Calculated properties

When CaSc3(BO3)4 (No. 155) is calculated with DFT (r2SCAN), the calcium electric field gradient (Vzz) is -1.13 ×10²¹ V/m², the quadrupole asymmetry parameter for calcium is 0.00, the Ca NQCC (absolute value) is 1.12 MHz, the maximum calcium nuclear quadrupole resonance (NQR) frequency is 0.239 MHz, the scandium electric field gradient (Vzz) is -1.94 ×10²¹ V/m² and the quadrupole asymmetry parameter for scandium is 0.52.